DFT results

cesium sulfamate (CsNH2SO3) (#14) was studied in r2SCAN meta-GGA, where its CV at 50 K equals 44.8 J/(mol K), its CV at 100 K equals 66.4 J/(mol K), its CV at 200 K equals 92.0 J/(mol K), its CV at 298 K equals 112.8 J/(mol K), its CV at 600 K equals 151.2 J/(mol K) and its CV at 1000 K equals 172.0 J/(mol K).
Al5Zn2Ta (#12) was studied in r2SCAN meta-GGA, where its energy above the convex hull equals 97 meV atom⁻¹, its E_coh equals 3.70 eV per atom, its DOS(EF) equals 0.36 per eV per atom, its γ_band equals 6.88 mJ/(mol K²), its theoretical density equals 5.87 g cm⁻³ and its E_form (SOC) equals -0.085 eV per atom.
AgMg2Sc (#216) was studied in r2SCAN meta-GGA, where its energy above the convex hull equals 8 meV atom⁻¹, its E_coh equals 2.72 eV per atom, its DOS(EF) equals 0.52 per eV per atom, its γ_band equals 4.84 mJ/(mol K²) and its theoretical density equals 4.17 g cm⁻³.
Within PBEsol+DMFT, Pt2PdTe3Se3 (#146) is found to have a γel of 8.748 mJ/(mol K²).
Within r2SCAN+rVV10, rocksalt lanthanum antimonide (LaSb) (#225) is found to have a lattice vibrational entropy at 50 K of 13.2 J/(mol K), a lattice vibrational entropy at 100 K of 36.8 J/(mol K), a lattice vibrational entropy at 200 K of 67.8 J/(mol K), a lattice vibrational entropy at 298 K of 87.0 J/(mol K), a lattice vibrational entropy at 600 K of 121.6 J/(mol K) and a lattice vibrational entropy at 1000 K of 147.0 J/(mol K).
Within r2SCAN meta-GGA, Zn2FeCr (#99) is found to have an energy above the convex hull of 152 meV atom⁻¹, an E_coh of 2.71 eV per atom, a DOS(EF) of 0.38 per eV per atom, a γ_band of 3.60 mJ/(mol K²) and a theoretical density of 7.41 g cm⁻³.
Th2NaK3O6 (#15) was studied in r2SCAN meta-GGA, where its lattice vibrational entropy at 50 K equals 34 J/(mol K), its lattice vibrational entropy at 100 K equals 107 J/(mol K), its lattice vibrational entropy at 200 K equals 242 J/(mol K), its lattice vibrational entropy at 298 K equals 342 J/(mol K), its lattice vibrational entropy at 600 K equals 538 J/(mol K) and its lattice vibrational entropy at 1000 K equals 688 J/(mol K).
Within r2SCAN meta-GGA, Zn2IrNi6 (#12) is found to have an energy above the convex hull of 87 meV atom⁻¹, an E_coh of 4.25 eV per atom, a DOS(EF) of 0.88 per eV per atom, a γ_band of 18.72 mJ/(mol K²), a theoretical density of 10.69 g cm⁻³ and an E_form (SOC) of -0.036 eV per atom.